Simulation summary

crystal, space group, system, method, result
BaCa5, No. 123, -, r2SCAN, volume 46.6 Å³ per atom
VO2F·H2O, No. 4, -, r2SCAN+rVV10, density 3.04 g/cm³; energy above competing phases 2 meV/atom; cohesive energy 4.71 eV/atom
AlAsO4, No. 82, free carriers (electrons), r2SCAN + spin-orbit coupling, highest power factor over relaxation time (300 K) 3.1 ×10¹⁰ W/(m K² s); highest power factor over relaxation time (600 K) 8.6 ×10¹⁰ W/(m K² s); highest power factor over relaxation time (900 K) 15 ×10¹⁰ W/(m K² s)
Au4Ba2Ge3In, No. 115, -, r2SCAN, shear modulus 27.8 GPa; Young's modulus 73.8 GPa; Poisson ratio 0.33; density 9.84 g/cm³; hydrostatic bulk modulus 71.4 GPa; universal anisotropy index 0.41